Calculated properties

GGA-PBEsol gives Ba2Sb2O2Te3 (C2/m) a unit-cell volume of 511.5 Å³ and a number of atoms in the cell of 18.
GGA-PBEsol gives AlO (I4/mmm) a unit-cell volume (8 atoms) of 102.8 Å³ and a volume per atom of 12.85 Å³.
optB88-vdW predicts that Ca2AsBr (P-6m2) has a unit-cell volume (4 atoms) of 133.2 Å³.
PET-OMAD-S (machine-learned potential) predicts that Cs$_4$SnGeI$_7$Cl$_5$ (P1) has a unit-cell volume of 682.4 Å³ and a number of atoms in the cell of 18.
r2SCANh gives Bi$_2$Ti$_3$O$_9$ (C2/c) a unit-cell volume (Z = 4) of 695.0 Å³.
MACE-MPA-0 (machine-learned potential) predicts that InGa$_2$As$_2$Sb (P3m1) has a unit-cell volume of 167.3 Å³ and a number of formula units Z of 1.
PET-OMAD-S (machine-learned potential) predicts that PbSnSSe (P2/m) has a unit-cell volume (Z = 2) of 208.5 Å³.
PBE+D3(BJ) gives NbPtSe4 (C2/m) a unit-cell volume of 256.0 Å³ and a number of atoms in the cell of 12.